Computed values

PBEsol predicts that KLaSn2O6 (No. 123) has a unit-cell volume of 134.0 Å³, a number of atoms in the cell of 10 and a volume per atom of 13.40 Å³.
PBE+D3(BJ) gives Hf2TiS6 (No. 12) a volume of the conventional unit cell of 367.1 Å³ and a number of atoms in the cell of 18.
PET-OMat-S (machine-learned potential) gives WPtNi (No. 44) a unit cell volume of 84.13 Å³ and a number of formula units Z of 2.
MACE-MPA-0 (machine-learned potential) predicts that CoPd (No. 166) has a conventional cell volume (hexagonal axes, Z = 3) of 80.74 Å³ and a volume per atom of 13.46 Å³.
r²SCAN predicts that NaAuSe (Cmcm) has a unit cell volume (Z = 4) of 302.4 Å³.
HSE06 gives La2Mg6SiGe (No. 38) a unit cell volume (20 atoms) of 486.8 Å³.
HSEsol gives Cs2HgSe2 (I4/mmm) a unit-cell volume of 463.3 Å³, a number of formula units Z of 2 and a volume per atom of 46.33 Å³.
PET-MAD-S 1.6 (machine-learned potential) gives In4NPAs2 (No. 160) a volume of the conventional unit cell (hexagonal axes) of 581.4 Å³, a number of formula units Z of 3 and a volume per atom of 24.22 Å³.